Calculated properties

At the PBEsol, harmonic level, hexagonal InNiDy (#189) (element: Ni) shows a root-mean-square displacement of Ni along one axis at 298 K by PBEsol of 0.097 Å.